Formula  Space group  Case  Functional  Result
scandium indium oxide Sc6In2O  Fm-3m, #225  (111) slab, top layer half a layer of O, then Sc3In  DFT-r2SCAN  outer atoms move out from slab middle (O) -0.43 Å
lanthanum rhodium fluoride LaRhF6  R-3, #148  (01-12) slab, top layer F, then 2 F  DFT-r2SCAN  outer atoms move out from slab middle (F) -0.53 Å
rock-salt LaAs(110) slab  -  top layer LaAs, then LaAs  r2SCAN+rVV10  outer atoms move out from slab middle (La) -0.15 Å; outer atoms move out from slab middle (As) -0.06 Å
barium magnesium germanide BaMg2Ge2  I4/mmm, #139  (101) slab, top layer half a layer of Ba, then Mg  DFT-r2SCAN  outer atoms move out from slab middle (Ba) -0.23 Å
bismuth copper palladium sulfide BiCuPdS3  P212121, #19  (010) slab, top layer BiCuPdS3, then BiCuPdS3, pattern: 2 of 2 that end so  DFT-r2SCAN  outer atoms move out from slab middle (S) 0.10 Å; outer atoms move out from slab middle (Pd) -0.18 Å; outer atoms move out from slab middle (Bi) -0.28 Å; outer atoms move out from slab middle (Cu) -0.48 Å
intermetallic Gd3CoNi(001) slab  C2/m, #12  top layer Gd, then Gd and Co  DFT-r2SCAN  outer atoms move out from slab middle (Gd) -0.21 Å
BaZn2  C2/c  (001) surface, ending in Zn over Ba  DFT-r2SCAN  outer atoms move out from slab middle (Zn) -0.38 Å
hafnium sulfide HfS2  R-3m, #166  (0001) slab, top layer S, then Hf, S and S  r2SCAN+rVV10  outer atoms move out from slab middle (S) 0.00 Å
LiDyP4O12(110) slab  C2/c, #15  top layer half a layer of P2O4, then O  DFT-r2SCAN  outer atoms move out from slab middle (P) -1.05 Å
titanium oxide Ti5O2  C2/c, #15  (331) slab, top layer Ti5O2, then Ti5O2  DFT-r2SCAN  outer atoms move out from slab middle (O) 0.00 Å
bismuth aluminum sulfide BiAlS2  C2/c, #15  (20-1) slab, top layer half a layer of Bi, then S  DFT-r2SCAN  outer atoms move out from slab middle (Bi) -0.26 Å
tungsten nickel phosphide WNi4P16  C2/c, #15  (10-1) slab, top layer P, then Ni and 3 P  DFT-r2SCAN  outer atoms move out from slab middle (P) -0.16 Å
AgAlTeS(010) slab  Cc, #9  top layer Ag, then Te  r2SCAN+rVV10  outer atoms move out from slab middle (Ag) -0.71 Å
intermetallic Ba2Mg3In5(112) slab  P-4m2, #115  top layer 2 In, then Ba2Mg3In  DFT-r2SCAN  outer atoms move out from slab middle (In) -0.21 Å
iridium germanide IrGe2  C2/m, #12  (001) slab, top layer Ge, then Ir  DFT-r2SCAN  outer atoms move out from slab middle (Ge) -0.10 Å
yttrium scandium oxide YSc3O  P21/c, #14  (10-1) slab, top layer YSc2O, then Sc  DFT-r2SCAN  outer atoms move out from slab middle (O) -0.36 Å; outer atoms move out from slab middle (Y) 0.20 Å
tetragonal Mo2B(001) slab  -  top layer half a layer of B, then 2 Mo  DFT-r2SCAN  outer atoms move out from slab middle (B) -0.50 Å
magnesium tungsten nitride Mg3WN4  Pmn21, #31  (110) slab, top layer Mg, then N and Mg  DFT-r2SCAN  outer atoms move out from slab middle (Mg) -0.20 Å
ε-Ti2N(001) slab  P42/mnm, #136  top layer half a layer of Ti2N, then Ti2N  DFT-r2SCAN  outer atoms move out from slab middle (Ti) -0.15 Å; outer atoms move out from slab middle (N) -0.07 Å
intermetallic ZrCo4Zn(100) slab  F-43m, #216  top layer half a layer of Zn, then 2 Co  DFT-r2SCAN  outer atoms move out from slab middle (Zn) -0.27 Å
double perovskite Ba2MgMoO6(100) slab  -  top layer half a layer of Ba, then O  DFT-r2SCAN  outer atoms move out from slab middle (Ba) -0.28 Å
intermetallic Zr3Pd4(10-11) slab  R-3, #148  top layer half a layer of Pd, then Pd and Zr  DFT-r2SCAN  outer atoms move out from slab middle (Pd) -0.38 Å
Cu2FeSiSe4(001) slab  I-42m, #121  top layer half a layer of Cu, then 2 Se  DFT-r2SCAN  outer atoms move out from slab middle (Cu) -1.26 Å
beryllium sulfide BeS  P42/mnm, #136  (100) slab, top layer Be, then S  DFT-r2SCAN  outer atoms move out from slab middle (Be) -0.51 Å